[DFT (r2SCAN)] IrLi2Mg (F-43m, #216): E_form = -0.14 eV per atom
[r2SCAN+rVV10] Ca2SnSrTe4 (P2/m, #10): E_form = -1.51 eV per atom
[DFT (r2SCAN)] cubic NpO7P2: E_form = -2.79 eV per atom
[DFT (r2SCAN)] CePdGa (Pnma): E_form = -0.86 eV per atom
[r2SCAN+rVV10] michenerite (BiPdTe): E_form = -0.36 eV per atom
[r2SCAN+rVV10] Bi2EuMg5Sb2 (P-3m1, #164): E_form = -0.61 eV per atom
[DFT (r2SCAN)] Ca2InLaO (P4/mmm, #123): E_form = -1.61 eV per atom
[PET-OMAD-S (machine-learned potential)] Ag2BeS4Si (I-4, #82): E_form = -0.58 eV per atom
[r2SCAN+D4] Ca3Cr2Si3O12 (Ia-3d): E_form = -3.14 eV per atom; vs experiment: formation enthalpy = -3.1272 eV/atom (uvarovite, 298 K)
[r2SCAN+rVV10] CuInTe3Zr (Pnma, #62): E_form = -0.61 eV per atom
[r2SCAN+rVV10] Nb4Te8Zn (F-43m, #216): E_form = -0.53 eV per atom
[DFT-LDA] HfTi2N (Cmmm): E_form = -1.37 eV per atom
[DFT (r2SCAN)] Cr3B4 (Immm): E_form = -0.38 eV per atom; vs experiment: formation enthalpy = -281.2 kJ/mol (orthorhombic, 298 K)
[DFT (r2SCAN)] Ca3B2N4 (Pnnm): E_form = -1.36 eV per atom; vs experiment: Ca3B2N4 (phase not stated): formation enthalpy = -1062.1 kJ/mol (298 K, oxide melt solution calorimetry)
[DFT (r2SCAN)] As6Pd21Sr2 (Fm-3m, #225): E_form = -0.48 eV per atom
[r2SCAN+rVV10] Cl2ORa2 (Ibam, #72): E_form = -2.86 eV per atom
[DFT (r2SCAN)] HfPt6Ti5 (Cmmm, #65): E_form = -0.99 eV per atom
[DFT-LDA] AgAu2Pd4 (C2, #5), C2 ordering (remark: doubtful: it includes the strain energy of another functional's geometry): E_form = -0.03 eV per atom
[DFT (r2SCAN)] GaPd6SiSr2 (C2/m, #12): E_form = -0.68 eV per atom
[r2SCAN+rVV10] Au5In (R32) (remark: doubtful: it includes the strain energy of another functional's geometry): E_form = -0.10 eV per atom
[DFT (r2SCAN)] Bi3W2SbO12 (P1): E_form = -1.83 eV per atom
[DFT (r2SCAN)] Ge3LaY3 (R3c, #161): E_form = -0.98 eV per atom
[rVV10] HfS2SnTe2 (P-3m1, #164): E_form = -0.62 eV per atom
[MACE-MPA-0 (machine-learned potential)] MoSe4Ti (P-6m2, #187) (remark: doubtful: it includes the strain energy of another functional's geometry): E_form = -0.82 eV per atom